DFT results

HSE06+D3 predicts that Be1 Cd3 Te4 (space group P-43m) has a net moment of 0.00 μB/atom.

r²SCAN predicts that Mn2 Rh3 Ti1 (space group Cmmm) has a volume of 14.3 Å³/atom.

GGA-PBEsol gives Ge1 In1 Te3(010) surface (space group P21/m) (10.6 Å film) a density of states within about 0.2 eV of the Fermi level of 0.409 states/eV per atom.

r²SCAN gives a neutral Y vacancy in Y2FeOs3Si4 (space group P-4m2) (Y-rich) a defect formation energy of 4.88 eV.

HSEsol gives As1 Ba2 Cd1 P1 (space group Cmc21) a volume of 30.6 Å³/atom.

r²SCAN predicts that Cl3 O8 Rb3 S2 Sn2 (space group C2/m) has a calculated band gap of 3.34 eV.

r²SCAN+rVV10 predicts that Bi1 Nd2 (space group I4/mmm) has a nearest neighbours (Nd–Nd) of 3.25 Å and a nearest neighbours (Nd–Bi) of 3.28 Å.

r²SCAN+rVV10 gives CaC12 (space group P6/mmm) a reflectance (450 nm) of 16 %, a reflectance (550 nm) of 38 %, a reflectance (633 nm) of 64 % and a reflectance (650 nm) of 70 %.

r²SCAN gives Cu2 F6 Ga1 (space group Pnnm) a mean on site force constant (Cu) of 121 N/m, a mean on site force constant (Ga) of 336 N/m and a mean on site force constant (F) of 111 N/m.

r²SCAN predicts that As3 Mo2 (space group C2/m) (-0.8% biaxial strain in the (001) plane) has a density of states within about 0.2 eV of the Fermi level of 0.371 states/eV per atom, an energy relative to the unstrained cell of 1.704 meV/atom and a mean in-plane stress, positive in tension of -2.069 GPa.

r²SCAN predicts that Pd5AuIn4 (space group P4/mmm) has a calculated band gap with spin-orbit coupling of 0.00 eV.

r²SCAN+rVV10 predicts that C2H4CdIN5 (space group P21/c) has an electrons per atom (filled shells, H 1s) of 0.5, a band centre from the valence band top (filled shells, H 1s) of -8.00 eV, an electrons per atom (filled shells, I 5p) of 5.6 and a band centre from the valence band top (filled shells, I 5p) of -1.14 eV.

r²SCAN+rVV10 gives Cu1 P1 Se5 Ti1 (space group P-1) an elastic constant (C24) of -1.0 GPa, an elastic constant (C25) of 0.9 GPa, an elastic constant (C26) of -0.6 GPa, an elastic constant (C34) of 1.1 GPa, an elastic constant (C35) of -1.1 GPa and an elastic constant (C36) of 1.9 GPa.

r²SCAN gives Au1 In1 Ti1 (space group F-43m) a density of 9.601 g/cm³, a mean distance to the nearest neighbour of 2.724 Å, a lattice constant a of 6.290 Å and a mean distance from the Ti site to its 4 nearest neighbours of 2.724 Å.

HSE06+D3(BJ) predicts that Pt2 S6 V1 (space group C2/m) has a volume of 18.3 Å³/atom.

the study of adsorption in BEEF-vdW (on RPBE's structures) gives Al6 Fe1(111) surface (space group Cmcm) a spread of the adsorption energy of OH over BEEF-vdW's ensemble of 0.28 eV, a spread of the adsorption energy of Cl over BEEF-vdW's ensemble of 0.18 eV and a spread of the adsorption energy of Cl less that of OH over BEEF-vdW's ensemble of 0.12 eV.